Calculated properties

Within r2SCAN+rVV10, Cm(NO3)(OH)2 (P21) is found to have a valence band DOS mass of 14 m₀, an effective valence band density of states (300 K) of 1.3e+21 per cm³ and a ΔE to next VB (same spin) of 0.09 eV.

bismuth diselenide (C2/m) was studied in r2SCAN+rVV10, where its valence band DOS mass equals 2.0 m₀, its effective valence band density of states (300 K) equals 6.9e+19 per cm³ and its energy separation ΔE to the next valence band equals 0.13 eV.

K(H₂S)(SH) (Cmc2₁) was studied in r2SCAN+rVV10, where its valence band DOS mass equals 4.1 m₀, its effective valence band density of states (300 K) equals 2.1e+20 per cm³ and its energy separation ΔE to the next valence band equals 0.10 eV.

CuICl (P-1) was studied in r2SCAN+rVV10, where its valence band DOS mass equals 5.1 m₀, its effective valence band density of states (300 K) equals 2.9e+20 per cm³ and its ΔE to next VB (same spin) equals 0.02 eV.

Within r2SCAN+rVV10, carbon (Immm) is found to have a valence band DOS mass of 1.0 m₀, an effective valence band density of states (300 K) of 2.6e+19 per cm³ and an energy separation ΔE to the next valence band of 0.02 eV.